Simulation summary

| Compound | Symmetry | Theory | Result |
|---|---|---|---|
| scandium hafnium nitride Sc$_3$Hf$_2$N$_5$ | C2/m | r2SCAN | density 8.16 g cm⁻³; energy relative to competing phases -2 meV/atom; cohesive energy E$_c$ 7.02 eV/atom; DOS at E$_F$ 0.20 per eV per atom |
| Sc2CuAu | P4/mmm | r²SCAN+rVV10 | density 8.06 g cm⁻³; cohesive energy E$_c$ 4.65 eV/atom; DOS at E$_F$ 0.648 per eV per atom |
| strontium zinc tin germanide SrZn$_2$SnGe | I4mm | r2SCAN | density 6.05 g cm⁻³ |
| At$_2$Cl | C2 | r²SCAN+rVV10 | density 6.34 g cm⁻³; formation energy per atom including spin-orbit coupling -0.258 eV/atom |
| Sn$_4$CGe$_3$ | Amm2 | r2SCAN | density 5.680 g cm⁻³; mean nearest-neighbor separation 2.451 Å; cell parameter a 4.144 Å; b-axis length 8.454 Å; lattice parameter c 11.76 Å; mean Sn NN distance 2.461 Å |
| Hf$_2$SiP$_3$ | P$\bar{4}$m2 | r2SCAN | density 8.07 g cm⁻³ |
| Ni$_4$(PO$_4$)$_3$ | I$\bar{4}$2d | r²SCAN+U+rVV10 | density 4.50 g cm⁻³; energy relative to competing phases 38 meV/atom; DOS at E$_F$ 0.36 per eV per atom |
| Co3Fe5 | Pmm2 | r2SCAN | density 8.120 g cm⁻³; mean nearest-neighbor separation 2.448 Å; cell parameter a 2.450 Å; b-axis length 4.282 Å; lattice parameter c 8.890 Å; Fe-site bond length averaged over the 12 nearest neighbours 2.566 Å |
| Al2SnSi2 | I41/amd | r2SCAN | density 3.11 g cm⁻³; energy relative to competing phases 225 meV/atom; cohesive energy E$_c$ 3.73 eV/atom; DOS at E$_F$ 0.23 per eV per atom |
| scandium niobium germanide ScNbGe | I4/mmm | r2SCAN | density 6.18 g cm⁻³; energy relative to competing phases 20 meV/atom; cohesive energy E$_c$ 5.48 eV/atom; DOS at E$_F$ 0.74 per eV per atom |
| Ho3TaO7 | C2221 | r2SCAN | density 9.09 g cm⁻³; energy relative to competing phases -6 meV/atom |
| chromium aluminum germanide CrAlGe | P3$_2$12 | r2SCAN | density 5.71 g cm⁻³ |